compound & space group & method & result \\
\hline
CoNi$_{2}$Ga$_{6}$ & P-3m1 & r2SCAN & shear modulus G 42.6 GPa; Young modulus 114 GPa; lateral contraction ratio ν 0.34; ρ 7.42 g/cm^3; bulk modulus B 122 GPa; A^U 0.09 \\
LiNdCu$_{2}$P$_{2}$ & P-3m1 & r2SCAN & shear modulus G 61 GPa; Young modulus 150 GPa \\
BaMg$_{6}$Al$_{2}$ & P4/mmm & r2SCAN & shear modulus G 25.7 GPa; Young modulus 63.2 GPa; lateral contraction ratio ν 0.23; ρ 2.47 g/cm^3; bulk modulus B 38.5 GPa; A^U 2.3 \\
CaMgIn$_{6}$ & P4/mmm & r2SCAN & shear modulus G 11.2 GPa; Young modulus 31.0 GPa; lateral contraction ratio ν 0.38; ρ 6.23 g/cm^3; bulk modulus B 42.8 GPa; A^U 0.78 \\
PdPt$_{4}$Sb$_{2}$ & P4/mmm & r2SCAN & shear modulus G 45.4 GPa; Young modulus 126 GPa; lateral contraction ratio ν 0.38; ρ 15.1 g/cm^3; bulk modulus B 180 GPa; A^U 1.3 \\
Zr$_{4}$C$_{3}$ & C2/m & r2SCAN & shear modulus G 126 GPa; Young modulus 304 GPa; lateral contraction ratio ν 0.21; ρ 6.33 g/cm^3; bulk modulus B 174 GPa; A^U 0.02 \\
MgFeO$_{2}$ & Fddd & r2SCAN+U & shear modulus G 85 GPa; Young modulus 219 GPa \\
ZnHfO$_{3}$ & R-3c & r2SCAN+rVV10 & shear modulus G 89 GPa; Young modulus 234 GPa \\
Fe$_{7}$(PO$_{4}$)$_{6}$ & P-1 & r2SCAN+U & shear modulus G 57.1 GPa; Young modulus 148 GPa; lateral contraction ratio ν 0.29; ρ 3.84 g/cm^3; bulk modulus B 116 GPa; A^U 0.27 \\
sodalite-type Ca$_{4}$Al$_{6}$O$_{13}$ & - & r2SCAN & shear modulus G 35 GPa; Young modulus 95 GPa \\
Ba2ScRuO6 & Fm-3m & r2SCAN & shear modulus G 99.2 GPa; Young modulus 247 GPa; lateral contraction ratio ν 0.24; ρ 6.37 g/cm^3; bulk modulus B 161 GPa; A^U 0.01 \\
KTbGeS$_{4}$ & P2$_{1}$ & r2SCAN+rVV10 & shear modulus G 17.6 GPa; Young modulus 44.1 GPa; lateral contraction ratio ν 0.25; ρ 3.80 g/cm^3; bulk modulus B 28.2 GPa; A^U 1.1 \\
ε-Fe$_{5}$Al$_{8}$ & - & r2SCAN & shear modulus G 55 GPa; Young modulus 144 GPa \\
CaMg$_{2}$Au$_{2}$Al$_{2}$ & R-3m & r2SCAN & shear modulus G 37.1 GPa; Young modulus 93.2 GPa; lateral contraction ratio ν 0.26; ρ 6.16 g/cm^3; bulk modulus B 56.1 GPa; A^U 0.99 \\
Rh$_{5}$GaAl$_{2}$ & Pbam & r2SCAN & shear modulus G 101 GPa; Young modulus 263 GPa; lateral contraction ratio ν 0.30; ρ 9.77 g/cm^3; bulk modulus B 222 GPa; A^U 0.16 \\
Ca4AsNTe & Cmcm & r2SCAN+rVV10 & shear modulus G 38.4 GPa; Young modulus 93.9 GPa; lateral contraction ratio ν 0.22; ρ 3.67 g/cm^3; bulk modulus B 56.2 GPa; A^U 0.26 \\